DFT results

At the DFT-HSE06 level, Mn on Bi's site in Ba2Bi2O7 (space group Imma) (site 4b at 0 0 0.5) (remark: further charges may be stable) shows a trap level E_t − E_v (2+/1+) of 0.61 eV, a trap depth E_c − E_t (2+/1+) of 0.82 eV, a trap level E_t − E_v (1+/0) of 0.98 eV and a trap depth E_c − E_t (1+/0) of 0.46 eV. At the r2SCAN+U level, KFe(SO4)2·H2O (space group No. 11) shows an elastic constant C11 of 49.6 GPa, an elastic constant C12 of 26.8 GPa, an elastic constant C13 of 13.7 GPa, an elastic constant C22 of 146 GPa, an elastic constant C23 of 19.2 GPa and an elastic constant C33 of 44.9 GPa. According to DFT-r2SCAN, VRu3Ga2 (space group No. 123) has a worst-axis ρ_0λ of 18.4 ×10⁻¹⁶ Ω m². According to DFT-r2SCAN, Cu7Si (space group Fm-3m) has an energy below which phonons contribute half of the electrical resistivity at 77 K of 17 meV. According to DFT-r2SCAN, Bi2TiO5 (space group No. 15) has an average Bader charge of Bi of 1.99 e, an average Bader charge of Ti of 2.22 e and an average Bader charge of O of -1.24 e. At the r2SCAN shifted to the HSE06 gap + SOC level, ordered Ba0.5Sr1.5Pb (space group No. 26) shows a n_a(589 nm) of 3.10, a real part of the refractive index for E ∥ b at 589 nm of 3.20 and a refractive index n in the crystallographic c direction at λ = 589 nm of 3.04. At the r2SCAN+rVV10 level, Mn2Ga2S5 (space group No. 164) shows a root-mean-square displacement of Mn along one axis at 298 K of 0.123 Å, a root-mean-square displacement of Ga along one axis at 298 K of 0.102 Å and a root-mean-square displacement of S along one axis at 298 K of 0.105 Å. According to DFT-r2SCAN, La2Pt6Sn (space group No. 12) has a spectral width of the indefinite-permittivity range of 0.00 eV and an avg. Im ε_inter for λ from 800 to 2500 nm of 34. According to r2SCAN+rVV10, RbNa2BiCl6 (space group No. 146) has a conduction-band effective mass of 1.40 m_e. According to DFT-r2SCAN, Mg30ZnAlO32 (space group No. 123) has an Al NQCC (absolute value) of 9.37 MHz and an Al NQR frequency ν_NQR (highest line) of 2.81 MHz. At the r2SCAN+rVV10 level, BiCuVO6 (space group No. 7) shows a calculated E_g^dir of 0.35 eV. At the DFT (LDA) level, zinc molybdenum oxide (space group No. 88) (at 12 gigapascals) shows a lowest ω_opt(Γ) (< 0 if imaginary) of 31.08 1/cm. According to DFT-r2SCAN, Sr3O2(SO4) (space group No. 36) has an energy above hull (E_hull) of 110 meV atom⁻¹, a cohesive energy of 5.07 eV atom⁻¹ and a crystallographic density D_x of 3.82 g cm⁻³. According to r2SCAN+rVV10, sodium hexabromorhenate(IV) (space group No. 148) has an elastic constant C15 of 2.5 GPa. According to DFT-r2SCAN, ordered Mg0.5Zn0.5O (space group No. 122) has a K_0 of 137 GPa. At the r2SCAN+rVV10 shifted to the HSE06 gap level, Cs2K3TlCl6 (space group No. 12) shows a RI (long-wavelength limit) of 1.65, an electronic dielectric constant of 2.73, a real refractive index (589 nm) of 1.68, a Δn (long-wavelength limit) of 0.010, an optical birefringence at 589 nm of 0.011 and an Abbe number V_d of 35.